[PET-OMat-S (machine-learned potential)] CuGaIrZn (I-4m2): formation energy from the elements = -0.2 eV atom⁻¹
[isotropic Eliashberg theory in r2SCAN] Ti3AlC2 (P63/mmc): superconducting critical temperature Tc (isotropic Migdal–Eliashberg, r2SCAN, with any spin–orbit coupling correction) = 0.0 K
[DFT (r2SCAN)] AuLiP2 (Cc): atomic volume = 18 Å3/atom
[DFT (r2SCAN)] BaPd2Zn2 (Fddd): elastic stiffness C44 = 20.4 GPa, elastic stiffness C55 = 19.6 GPa
[hybrid DFT (HSE06)] CuMg (Cmcm): electronic DOS in a window of about ±0.2 eV centered on the Fermi energy = 0.277 states/eV per atom, avg. Fermi velocity vF = 11.19 10⁵ m/s
[DFT (r2SCAN)] AgNi2Pt3 (P-3m1): reflectivity for light of wavelength 450 nm = 60 %, reflectivity for light of wavelength 550 nm = 65 %, reflectivity for light of wavelength 633 nm = 69 %, reflectivity for light of wavelength 650 nm = 70 %
[DFT (r2SCAN)] Be2Cd2MgTe5 (I-4m2), +3.38% shear strain between [001] and [110]: frequency of the lowest Γ-point optical mode (negative values denote imaginary frequencies) = 31.48 1/cm, mean electronic dielectric constant ε∞ = 6.731, directionally averaged long-wavelength refractive index = 2.594
[r2SCAN+U+rVV10] Cl8Pu2V (C2/m): opposite-spin valence band edge below the VBM = 2.04 eV, onset of opposite-spin states above the bottom of the conduction band = 1.70 eV
[r2SCAN+rVV10] 2H-Te2W: aa component of the lattice thermal conductivity tensor at 300 K (BTE with r2SCAN force constants) = 26.06 W m-1 K-1, b-axis lattice thermal conductivity at 300 K from the Boltzmann transport equation with r2SCAN = 26.06 W m-1 K-1, κL along c at 300 K (r2SCAN-BTE) = 2.33 W m-1 K-1, mean free path above which phonons carry half of the heat at 300 K (Boltzmann transport, r²SCAN) = 120.2 nm, Tr(κL)/3 of the isotopically pure material at 300 K (BTE, r2SCAN functional) = 18.67 W m-1 K-1, four-phonon contribution to the total scattering rate of heat-carrying phonons at 300 K (BTE, r2SCAN) = 3.7 %
[HSE06 with spin–orbit coupling] AuITe2 (Pmma), free holes: Seebeck coefficient (1e+18 cm⁻³ doping, 600 K) = 14 μV K⁻¹, Seebeck coefficient (1e+19 cm⁻³ doping, 600 K) = 17 μV K⁻¹, Seebeck coefficient (1e+20 cm⁻³ doping, 600 K) = 37 μV K⁻¹, Seebeck coefficient (1e+21 cm⁻³ doping, 600 K) = 33 μV K⁻¹
[r2SCAN+rVV10 with HSE06 band edges] Ti5Si3(10-11)/NaInSe2(01-12) stack (remark: this method failed a lab check: a barrier's change between two metals on one substrate): n-type Schottky barrier = 0.18 eV, p-type Schottky barrier = 1.60 eV
[DFT (r2SCAN)] HfZr2TiN (P4/mmm): reflectivity for light of wavelength 450 nm = 45 %, reflectivity for light of wavelength 550 nm = 49 %, reflectivity for light of wavelength 633 nm = 51 %, reflectivity for light of wavelength 650 nm = 52 %